CaPdF4 (calcium palladium fluoride) in I4/mcm, positive charge carriers (holes)
functional: HSE06 + spin-orbit coupling
remark: The holes are so heavy that they may hop rather than move in bands, which the calculation assumes
thermopower S with 1e+18 carriers/cm³ at 900 K: 863 μV/K
thermopower S with 1e+19 carriers/cm³ at 900 K: 665 μV/K
thermopower S with 1e+20 carriers/cm³ at 900 K: 466 μV/K
thermopower S with 1e+21 carriers/cm³ at 900 K: 265 μV/K

B2BaBe2O6 in Fddd, positive charge carriers (holes)
functional: HSE06 + spin-orbit coupling
thermopower S with 1e+18 carriers/cm³ at 900 K: 805 μV/K
thermopower S with 1e+19 carriers/cm³ at 900 K: 606 μV/K
thermopower S with 1e+20 carriers/cm³ at 900 K: 408 μV/K
thermopower S with 1e+21 carriers/cm³ at 900 K: 214 μV/K

CaMg5Se6 (calcium magnesium selenide) in C2/m, free carriers (electrons)
functional: r2SCAN + spin-orbit coupling
thermopower S with 1e+18 carriers/cm³ at 900 K: -603 μV/K
thermopower S with 1e+19 carriers/cm³ at 900 K: -406 μV/K
thermopower S with 1e+20 carriers/cm³ at 900 K: -219 μV/K
thermopower S with 1e+21 carriers/cm³ at 900 K: -78 μV/K

CaNb2F12 (calcium niobium fluoride) in C2, free carriers (electrons)
functional: HSE06 + spin-orbit coupling
remark: The electrons are so heavy that they may hop rather than move in bands, which the calculation assumes
thermopower S with 1e+18 carriers/cm³ at 900 K: -887 μV/K
thermopower S with 1e+19 carriers/cm³ at 900 K: -689 μV/K
thermopower S with 1e+20 carriers/cm³ at 900 K: -490 μV/K
thermopower S with 1e+21 carriers/cm³ at 900 K: -292 μV/K

Ca3AlN3 in P21/c, holes
functional: r2SCAN + spin-orbit coupling
remark: The holes are so heavy that they may hop rather than move in bands, which the calculation assumes
thermopower S with 1e+18 carriers/cm³ at 900 K: 843 μV/K
thermopower S with 1e+19 carriers/cm³ at 900 K: 645 μV/K
thermopower S with 1e+20 carriers/cm³ at 900 K: 446 μV/K
thermopower S with 1e+21 carriers/cm³ at 900 K: 249 μV/K

Li2C6H4O8S2·2H2O in P-1, free carriers (electrons)
functional: HSE06 + spin-orbit coupling
remark: The electrons are so heavy that they may hop rather than move in bands, which the calculation assumes
thermopower S with 1e+18 carriers/cm³ at 900 K: -753 μV/K
thermopower S with 1e+19 carriers/cm³ at 900 K: -555 μV/K
thermopower S with 1e+20 carriers/cm³ at 900 K: -356 μV/K
thermopower S with 1e+21 carriers/cm³ at 900 K: -149 μV/K

fresnoite (Ba2O8Si2Ti), free carriers (electrons)
functional: HSE06 + spin-orbit coupling
thermopower S with 1e+18 carriers/cm³ at 900 K: -758 μV/K
thermopower S with 1e+19 carriers/cm³ at 900 K: -560 μV/K
thermopower S with 1e+20 carriers/cm³ at 900 K: -361 μV/K
thermopower S with 1e+21 carriers/cm³ at 900 K: -157 μV/K

LiSiBO4 in I-4, holes
functional: HSE06 + spin-orbit coupling
thermopower S with 1e+18 carriers/cm³ at 900 K: 887 μV/K
thermopower S with 1e+19 carriers/cm³ at 900 K: 689 μV/K
thermopower S with 1e+20 carriers/cm³ at 900 K: 491 μV/K
thermopower S with 1e+21 carriers/cm³ at 900 K: 293 μV/K

As2BeGe in I-42d, positive charge carriers (holes)
functional: r2SCAN + spin-orbit coupling
remark: The undoped crystal's own electrons and holes change the coefficient by 10 μV/K or more up to 10¹⁸ per cm³ at 900 K, and the second set's often at heavier doping and lower temperature too. Those values hang on the gap, and on giving electrons and holes the same relaxation time. r2SCAN usually makes a gap too narrow. HSE06 gives these bands a gap of 1.19 eV
thermopower S with 1e+18 carriers/cm³ at 900 K: 491 μV/K
thermopower S with 1e+19 carriers/cm³ at 900 K: 415 μV/K
thermopower S with 1e+20 carriers/cm³ at 900 K: 232 μV/K
thermopower S with 1e+21 carriers/cm³ at 900 K: 95 μV/K

Ga2AlSb3 (gallium aluminum antimonide) in I-4m2, free carriers (electrons)
functional: r2SCAN + spin-orbit coupling
remark: The undoped crystal's own electrons and holes change the coefficient by 10 μV/K or more up to 10¹⁸ per cm³ at 900 K, and the second set's often at heavier doping and lower temperature too. Those values hang on the gap, and on giving electrons and holes the same relaxation time. r2SCAN usually makes a gap too narrow. HSE06 gives these bands a gap of 0.96 eV
thermopower S with 1e+18 carriers/cm³ at 900 K: -435 μV/K
thermopower S with 1e+19 carriers/cm³ at 900 K: -399 μV/K
thermopower S with 1e+20 carriers/cm³ at 900 K: -216 μV/K
thermopower S with 1e+21 carriers/cm³ at 900 K: -90 μV/K

normal spinel Al2MgO4, positive charge carriers (holes)
functional: HSE06 + spin-orbit coupling
thermopower S with 1e+18 carriers/cm³ at 900 K: 894 μV/K
thermopower S with 1e+19 carriers/cm³ at 900 K: 695 μV/K
thermopower S with 1e+20 carriers/cm³ at 900 K: 497 μV/K
thermopower S with 1e+21 carriers/cm³ at 900 K: 298 μV/K

orthorhombic Bi2Se3 in Pnma, holes
functional: HSE06 + spin-orbit coupling
thermopower S with 1e+18 carriers/cm³ at 900 K: 256 μV/K
thermopower S with 1e+19 carriers/cm³ at 900 K: 524 μV/K
thermopower S with 1e+20 carriers/cm³ at 900 K: 338 μV/K
thermopower S with 1e+21 carriers/cm³ at 900 K: 152 μV/K

AsBa6P3 in R3, free carriers (electrons)
functional: r2SCAN + spin-orbit coupling
thermopower S with 1e+18 carriers/cm³ at 900 K: -492 μV/K
thermopower S with 1e+19 carriers/cm³ at 900 K: -302 μV/K
thermopower S with 1e+20 carriers/cm³ at 900 K: -137 μV/K
thermopower S with 1e+21 carriers/cm³ at 900 K: -68 μV/K

LaV3O9 (lanthanum vanadium oxide) in C2221, positive charge carriers (holes)
functional: r2SCAN + spin-orbit coupling
thermopower S with 1e+18 carriers/cm³ at 900 K: 782 μV/K
thermopower S with 1e+19 carriers/cm³ at 900 K: 583 μV/K
thermopower S with 1e+20 carriers/cm³ at 900 K: 384 μV/K
thermopower S with 1e+21 carriers/cm³ at 900 K: 182 μV/K

AgHfF5 (silver hafnium fluoride) in Immm, free carriers (electrons)
functional: r2SCAN + spin-orbit coupling
thermopower S with 1e+18 carriers/cm³ at 900 K: -580 μV/K
thermopower S with 1e+19 carriers/cm³ at 900 K: -383 μV/K
thermopower S with 1e+20 carriers/cm³ at 900 K: -195 μV/K
thermopower S with 1e+21 carriers/cm³ at 900 K: -59 μV/K

RbClO4 in Pnma, electrons
functional: HSE06 + spin-orbit coupling
thermopower S with 1e+18 carriers/cm³ at 900 K: -557 μV/K
thermopower S with 1e+19 carriers/cm³ at 900 K: -360 μV/K
thermopower S with 1e+20 carriers/cm³ at 900 K: -174 μV/K